Simulation summary

According to r2SCAN, orthorhombic Ti2Sn3O10 (#35) (600 K) has a cubic anharmonic force as a percentage of the harmonic force at classical thermal displacements of 20, a four-phonon percentage of the total scattering rate of heat-carrying phonons of 23 and a coherences' conductivity κC as a percentage of total lattice thermal conductivity of 38. At the r2SCAN+rVV10 level, tetragonal AgMn2GeTe4 (#121) (300 K) shows a cubic anharmonic force as a percentage of the harmonic force at classical thermal displacements of 25, a four-phonon percentage of the total scattering rate of heat-carrying phonons of 28 and a coherences' conductivity κC as a percentage of total lattice thermal conductivity of 5. According to r2SCAN+rVV10, orthorhombic SrGa2Te4 (#66) (600 K) has a cubic anharmonic force as a percentage of the harmonic force at classical thermal displacements of 27, a four-phonon percentage of the total scattering rate of heat-carrying phonons of 13 and a coherences' conductivity κC as a percentage of total lattice thermal conductivity of 12. At the r2SCAN level, rhombohedral GaSb3(PO4)6 (#146) (600 K) shows a cubic anharmonic force as a percentage of the harmonic force at classical thermal displacements of 18, a four-phonon percentage of the total scattering rate of heat-carrying phonons of 41 and a coherences' conductivity κC as a percentage of total lattice thermal conductivity of 55. At the r2SCAN+U level, Nd2CoMnO6 (P21/c) (at 600 K) shows a cubic anharmonic force as a percentage of the harmonic force at classical thermal displacements of 21, a four-phonon percentage of the total scattering rate of heat-carrying phonons of 7 and a coherences' conductivity κC as a percentage of total lattice thermal conductivity of 19. At the r2SCAN level, tetragonal PdAlCr4S8 (#119) (600 K) shows a cubic anharmonic force as a percentage of the harmonic force at classical thermal displacements of 23, a four-phonon percentage of the total scattering rate of heat-carrying phonons of 9 and a coherences' conductivity κC as a percentage of total lattice thermal conductivity of 5. According to r2SCAN+U+rVV10, hexagonal Cs3V2Br9 (#194) (300 K) has a cubic anharmonic force as a percentage of the harmonic force at classical thermal displacements of 25, a four-phonon percentage of the total scattering rate of heat-carrying phonons of 12 and a coherences' conductivity κC as a percentage of total lattice thermal conductivity of 27. At the r2SCAN+U level, MnGeTeO6 (P312) (at 600 K) shows a cubic anharmonic force as a percentage of the harmonic force at classical thermal displacements of 17, a four-phonon percentage of the total scattering rate of heat-carrying phonons of 9 and a coherences' conductivity κC as a percentage of total lattice thermal conductivity of 8. According to r2SCAN+U, LaCrSbO6 (Cc) (at 300 K) has a cubic anharmonic force as a percentage of the harmonic force at classical thermal displacements of 15, a four-phonon percentage of the total scattering rate of heat-carrying phonons of 4 and a coherences' conductivity κC as a percentage of total lattice thermal conductivity of 8. According to r2SCAN+rVV10, chalcopyrite In0.5Ga0.5As (300 K) has a cubic anharmonic force as a percentage of the harmonic force at classical thermal displacements of 17, a four-phonon percentage of the total scattering rate of heat-carrying phonons of 10 and a coherences' conductivity κC as a percentage of total lattice thermal conductivity of 1. At the r2SCAN level, orthorhombic SrIrO3 (300 K) shows a cubic anharmonic force as a percentage of the harmonic force at classical thermal displacements of 19, a four-phonon percentage of the total scattering rate of heat-carrying phonons of 12 and a coherences' conductivity κC as a percentage of total lattice thermal conductivity of 13. At the r2SCAN+rVV10 level, tetragonal ordered Sr0.8Ca0.2Te (#139) (300 K) shows a cubic anharmonic force as a percentage of the harmonic force at classical thermal displacements of 18, a four-phonon percentage of the total scattering rate of heat-carrying phonons of 13 and a coherences' conductivity κC as a percentage of total lattice thermal conductivity of 3. At the r2SCAN+rVV10 level, 1T-HfS2 (#164) (300 K) shows a cubic anharmonic force as a percentage of the harmonic force at classical thermal displacements of 17, a four-phonon percentage of the total scattering rate of heat-carrying phonons of 6 and a coherences' conductivity κC as a percentage of total lattice thermal conductivity of 1. According to r2SCAN, tetragonal TlNdMo2O8 (#126) (300 K) has a cubic anharmonic force as a percentage of the harmonic force at classical thermal displacements of 14 and a coherences' conductivity κC as a percentage of total lattice thermal conductivity of 30.